Computed values

Compound & Space group & Method & Linear dichroism of the N K edge [Mb] & Depth of the N K edge's first peak under the conduction band by the Bethe-Salpeter equation [eV] \\
\hline
NF$_{3}$ & R3m & BSE on r²SCAN & 19.97 & 9.8 \\